First-principles data

Calculations on tetragonal C2 In2 Mn3 Ru3 (P-4m2) with r2SCAN (remark: another spin order may be lower) yield a magnetic moment of 8.95 μB/formula unit.
Calculations on tetragonal Ba1 Fe1 Ge2 Ru1 (I-4m2) with r2SCAN yield a magnetic moment of 2.44 μB/formula unit.
Calculations on CaSiF6 (R3) with r2SCAN yield a magnetic moment of 0.00 μB/formula unit.
With r2SCAN, we obtain for tetragonal Cu1 F6 Na1 Rh1 (P42nm) a magnetic moment of 0.00 μB/formula unit.
With r2SCAN, we obtain for Nb2OsB2 (P4/mnc) a magnetic moment of 0.00 μB/formula unit.
Calculations on trigonal Br6 Li1 Pb1 Pu1 (P-31c) with r2SCAN+U yield a magnetic moment of 5.00 μB/formula unit.
With LAK, we obtain for cubic Ni1 Si1 V1 (F-43m) (remark: another spin order may be lower) a magnetic moment of 1.00 μB/formula unit.
Calculations on tetragonal Mn1 Sn2 Sr1 (I4/mmm) with LDA (remark: not the ground state) yield a magnetic moment of 2.44 μB/formula unit.